Computed values

21R-carborundum (R3m, No. 160) by non-SCC DFTB (tight binding) => unit cell volume (hexagonal axes) 442.7 Å³, number of formula units Z 21
Cd2ZrO4 (P4322) by DFT-HSE06 => cell volume V 398.4 Å³, number of atoms in the cell 28
BaSrSe₂O₆ (R3̄, No. 148) by DFT-r2SCAN => cell volume V (hexagonal axes) 539.3 Å³, number of formula units Z 3
zinc antimonate (P4₂/mnm, No. 136) by HSE06+D3 => unit cell volume (Z = 2) 199.1 Å³
Sc₃Al₂GaN₆ (P3m1, No. 156) by PET-MAD-S 1.6 (machine-learned potential) => unit cell volume (12 atoms) 150.5 Å³, volume per atom 12.54 Å³
KTlGe₂Br₆ (R3, No. 146) by DFT-PBEsol => unit cell volume (hexagonal axes) 959.8 Å³, number of formula units Z 3, volume per atom 31.99 Å³
CoPt4Pd (P4/mmm) by DFT-r2SCAN => volume of the unit cell (6 atoms) 87.50 Å³, volume per atom 14.58 Å³
SrB2C2 (P4/mbm) by SCAN => unit cell volume 118.8 Å³, number of atoms in the cell 10, volume per atom 11.88 Å³
Ba₂TeS₅ (Cmm2, No. 35) by DFT-PBEsol => conventional cell volume 394.9 Å³, number of formula units Z 2
tetragonal yttrium sulfofluoride by r2SCAN+D3(BJ)-ATM+SOC => unit-cell volume 96.41 Å³, number of atoms in the cell 6
Ta₆V₃Ni₃C₂ (Imm2, No. 44) by DFT-r2SCAN => unit cell volume 755.4 Å³, number of formula units Z 4
Gd3Al2Ge2 (Cmcm) by PBE+U => cell volume V 648.2 Å³, number of atoms in the cell 28
CsMnBr3 (P63/mmc) by r2SCAN+rVV10 (remark: not the ground state) => unit cell volume 318.2 Å³, number of formula units Z 2, volume per atom 31.82 Å³
Hf₆PtPb (Pm3̄, No. 200) by DFT-r2SCAN => unit cell volume 166.0 Å³, number of formula units Z 1, volume per atom 20.75 Å³
Al₃SbAs₂ (I4̄m2, No. 119) by DFT-PBEsol => unit cell volume 299.4 Å³, number of atoms in the cell 12
H₃CdSCl₃ (Pm, No. 6) by DFT (LDA) (remark: doubtful: it relaxed to a cell whose proportions differ from the given one's by over 8%) => unit-cell volume (Z = 1) 133.4 Å³
C₁₀H₄F₂O₂Te (Pnma, No. 62) by r2SCAN+rVV10 => conventional cell volume 907.4 Å³, number of atoms in the cell 76
LiZn₂AlSe₄ (I4̄2m, No. 121) by HISS => volume of the unit cell 363.3 Å³, number of formula units Z 2, volume per atom 22.70 Å³
L21 Ni₂HfGa by r2SCAN+D3 => volume of the unit cell (16 atoms) 215.5 Å³, volume per atom 13.47 Å³
trigonal Cs3Sb2Br9 (P-3m1) by DFT-r2SCAN => conventional cell volume (Z = 1) 540.1 Å³
WMoPAs₃ (Cm, No. 8) by PET-OMat-S (machine-learned potential) => volume of the conventional unit cell 198.9 Å³, number of formula units Z 2
alpha-Sn (Fd-3m) by PET-OMAD-S (machine-learned potential) => volume of the unit cell (8 atoms) 278.3 Å³
BaNaAuF₆ (C2, No. 5) by DFT-HSE06 => unit cell volume 322.4 Å³, number of formula units Z 2, volume per atom 17.91 Å³
Hf₆CO₂ (P3̄1m, No. 162) by DFT-r2SCAN => unit cell volume 140.0 Å³, number of formula units Z 1, volume per atom 15.56 Å³
ZrTi₅N₈ (Cmmm, No. 65) by MACE-MPA-0 (machine-learned potential) => cell volume V 304.9 Å³, number of formula units Z 2
AuVCGe (R3m) by DFT-PBEsol => unit-cell volume (hexagonal axes) 197.5 Å³, number of formula units Z 3
LaMgZn₁₇ (R3m, No. 160) by DFT-r2SCAN => conventional cell volume (hexagonal axes) 901.7 Å³, number of atoms in the cell 57
TiSi₂O₆ (C2, No. 5) by DFT-PBE => volume of the conventional unit cell 276.9 Å³, number of formula units Z 2
TiZnAl (P-6m2) by HSEsol => cell volume V (Z = 1) 45.09 Å³, volume per atom 15.03 Å³
Ca₄N₂HCl (R3̄m, No. 166) by DFT-PBEsol => unit cell volume (hexagonal axes, Z = 3) 408.0 Å³
GeSbSe (P3̄m1, No. 164) by r2SCAN+rVV10 => conventional cell volume (Z = 2) 166.4 Å³
SbTaBr8 (P2/m) by PBE+D3(BJ) => unit cell volume (10 atoms) 314.0 Å³